We ran r2SCAN meta-GGA on BaCuHgF<sub>6</sub> (barium copper mercury fluoride) (C2, monoclinic) and found that its Cu-projected spin moment magnitude from a calculation with spin-orbit coupling is 0.76 Bohr magnetons and its total spin mag. moment incl. SO coupling is 1.00 μB per formula unit.
When Ta<sub>2</sub>VTe<sub>6</sub> (tantalum vanadium telluride) (C2/m, monoclinic) is calculated with r2SCAN+rVV10, the V-projected spin moment magnitude from a calculation with spin-orbit coupling is 2.13 Bohr magnetons.
We ran r2SCAN meta-GGA on the Co-Ni-Pt compound Co<sub>3</sub>Ni<sub>2</sub>Pt<sub>4</sub> (C2/m, monoclinic) and found that its Co-projected spin moment magnitude from a calculation with spin-orbit coupling is 2.15 Bohr magnetons, its Ni-projected spin moment magnitude from a calculation with spin-orbit coupling is 0.89 Bohr magnetons, its Pt-projected spin moment magnitude from a calculation with spin-orbit coupling is 0.38 Bohr magnetons and its total spin mag. moment incl. SO coupling is 9.17 μB per formula unit.
When the Zr-Co-Pt compound Zr<sub>4</sub>CoPt (P4/mcc, tetragonal) is calculated with r2SCAN meta-GGA, the Co-projected spin moment magnitude from a calculation with spin-orbit coupling is 0.43 Bohr magnetons.
When double perovskite Ba<sub>2</sub>YOsO<sub>6</sub> is calculated with r2SCAN meta-GGA, the Os-projected spin moment magnitude from a calculation with spin-orbit coupling is 1.29 Bohr magnetons.
When UReC<sub>2</sub> (uranium rhenium carbide) (Pnma, orthorhombic) is calculated with r2SCAN meta-GGA, the U-projected spin moment magnitude from a calculation with spin-orbit coupling is 0.79 Bohr magnetons and the total spin mag. moment incl. SO coupling is 0.97 μB per formula unit.
When Li4CuOsO6 (C2) is calculated with r2SCAN meta-GGA, the Cu-projected spin moment magnitude from a calculation with spin-orbit coupling is 0.82 Bohr magnetons, the Os-projected spin moment magnitude from a calculation with spin-orbit coupling is 1.11 Bohr magnetons and the total spin mag. moment incl. SO coupling is 0.91 μB per formula unit.
We ran r2SCAN+U on BiCo2BP2O10 (P21/m) and found that its Co-projected spin moment magnitude from a calculation with spin-orbit coupling is 2.63 Bohr magnetons.